First-principles data

formula & symmetry & case & functional & remark & substitution energy [eV] \\
\hline
Sc2Zr3N4 & P-3m1 & In substituting for Sc, 1 in 8 & r2SCAN meta-GGA & - & 5.63 \\
Ag$_8$As & I4/mmm & Pd incorporated on the Ag sublattice (next to 10 Ag and 2 As), 1/24 substitution & r²SCAN+SOC & - & -0.42 \\
layered perovskite SRO214 & I4/mmm & Cl incorporated on the O sublattice (next to 1 Ru), 1/20 substitution & r2SCAN meta-GGA & - & 1.24 \\
Ti2NiB2 & P4/mbm & Pd substituting for Ni, 1 in 8 & r2SCAN meta-GGA & - & 0.23 \\
zinc-blende ZnS & F-43m & Ag substituting for Zn, 1 in 27 & r2SCAN meta-GGA & - & 2.69 \\
ordered V$_3$W$_{0.5}$Mo$_{0.5}$ & Amm2 & Ta incorporated on the Mo sublattice, 1/4 substitution & DFT (PBEsol) & - & 0.46 \\
Ba$_2$Pd$_4$Sb$_3$Sc & C222 & La incorporated on the Ba sublattice, 1/6 substitution & r2SCAN meta-GGA & - & -0.55 \\
Hf3AlN & Cmcm & Ru substituting for Hf (15-fold site), 1 in 18 & r²SCAN+D3(BJ)-ATM & - & 1.57 \\
Hg$_2$Te$_3$Zn & P3m1 & Sb incorporated on the Hg sublattice (site 1 of 2), 1/8 substitution & DFT (PBEsol) & doubtful & 1.57 \\
AsCu$_3$Se$_4$ & P$\bar{4}$3m & Sb incorporated on the Se sublattice, 1/16 substitution & MACE-MPA-0 (machine-learned potential) & - & 0.51 \\
BiHfSbZr & P$\bar{3}$m1 & Ge incorporated on the Sb sublattice (next to 6 Zr), 1/8 substitution & PET-OMAD-S (machine-learned potential) & - & -0.81 \\
CuSiY & P4/nmm & In incorporated on the Si sublattice, 1/8 substitution & HSE06 hybrid DFT & - & 1.06 \\
Au$_2$BaSe$_4$Si & I222 & Ga incorporated on the Si sublattice, 1/4 substitution & r²SCAN+rVV10+SOC & doubtful: it includes the strain energy of another functional's geometry & -0.25 \\
ordered LaGa$_{0.5}$Al$_{2.5}$ & Amm2 & Cd incorporated on the Ga sublattice, 1/4 substitution & AM05 & doubtful: it includes the strain energy of another functional's geometry & 0.75 \\
Se$_4$TaZr & P$\bar{3}$m1 & Bi incorporated on the Se sublattice (next to 3 Ta), 1/16 substitution & PET-OMat-S (machine-learned potential) & doubtful: it includes the strain energy of another functional's geometry & 1.86 \\
Ba2In7Al & C222 & Hg substituting for In (site 1 of 5), 1 in 21 & HSE06 hybrid DFT & doubtful: it includes the strain energy of another functional's geometry & -0.02 \\
strontium selenite & Pnma & Fe incorporated on the Se sublattice, 1/8 substitution & DFT (PBEsol) & - & 0.94 \\
BeCd$_4$Te$_5$ & I$\bar{4}$ & Zn incorporated on the Cd sublattice, 1/12 substitution & mBEEF & doubtful: it includes the strain energy of another functional's geometry & 0.12 \\
Ca2PtZn3Ga4 & P-4m2 & Na substituting for Ca, 1 in 8 & HSE06 hybrid DFT & doubtful & 1.53 \\
La5Si3O & P63/mcm & F substituting for O, 1 in 4 & vdW-DF-cx & doubtful: it includes the strain energy of another functional's geometry & 0.32 \\
CrMnSi$_2$Y & I$\bar{4}$m2 & Cu incorporated on the Mn sublattice, 1/5 substitution & DFT (PBEsol) & - & 0.13 \\
AlHfPt & P$\bar{6}$2c & Ni incorporated on the Pt sublattice (9-fold site), 1/12 substitution & HSE06 hybrid DFT & - & 1.50 \\
TiMo3Se8 & Pmm2 & Sb substituting for Se (site 3 of 4), 1 in 16 & rMS-RPBEl & doubtful: it includes the strain energy of another functional's geometry & 1.85 \\
ordered Pb$_2$SnS$_{1.5}$Se$_{1.5}$ & P1 & Bi incorporated on the Sn sublattice (next to 2 S and 4 Se), 1/4 substitution & OFR2 & doubtful: it includes the strain energy of another functional's geometry & 0.57 \\
CeNi$_9$Si$_2$ & I4$_1$/amd & Co incorporated on the Ni sublattice (12-fold site), 1/18 substitution & DFT (PBEsol) & - & 0.25 \\
CuHfInSe$_4$ & Imma & Cd incorporated on the Cu sublattice, 1/4 substitution & WC & doubtful: it includes the strain energy of another functional's geometry & -0.48 \\
Zr3TiWSi3 & P-6c2 & Hf substituting for Ti, 1 in 4 & r²SCAN+SOC & - & 0.33 \\
ordered AgAl$_{0.5}$Ga$_{0.5}$Te$_2$ & I$\bar{4}$ & Zn incorporated on the Al sublattice, 1/4 substitution & PET-OMAD-S (machine-learned potential) & - & 0.32 \\
MoIr3 & P63/mmc & Pt substituting for Ir, 1 in 18 & DFT-LDA & doubtful: it includes the strain energy of another functional's geometry & 0.35 \\
Li$_4$Pt$_3$Si & R32 & As incorporated on the Si sublattice, 1/4 substitution & SevenNet-l3i5 (machine-learned potential) & - & 1.02 \\
Fe$_3$Ir & P4/mmm & Ni incorporated on the Ir sublattice, 1/8 substitution & r²SCAN+rVV10 & - & 0.54 \\
Ga$_2$PdRu & Fm$\bar{3}$m & Fe incorporated on the Ru sublattice, 1/8 substitution & DFT (PBEsol) & - & 0.65 \\